compound	symmetry	theory	R(450 nm) [%]	R(550 nm) [%]	R(633 nm) [%]	R(650 nm) [%]
Y3IrGe3	C2/m, monoclinic	r2SCAN	42	41	40	40
Zr3Zn2Ga	Cmmm, orthorhombic	r2SCAN	50	49	50	50